Simulation summary

According to r2SCAN, MgNiAs (Pnma, #62) has a color coordinate L* of 69, a CIELAB a* of -3, a CIE b* of -5 and a C* (CIELAB color) of 6.